Computed values

Task: estimate the r2SCAN result for ScHfRh2 (Fm-3m).
Answer: spin polarisation of the current, negative for the minority spin 0.00 %, lowest plasma frequency of any direction 5.86 eV, highest plasma frequency of any direction 5.86 eV, resistivity times mean free path 8.3 10⁻¹⁶ Ω m², resistivity times mean free path, along the best axis 8.3 10⁻¹⁶ Ω m² and resistivity times mean free path, along the worst axis 8.3 10⁻¹⁶ Ω m²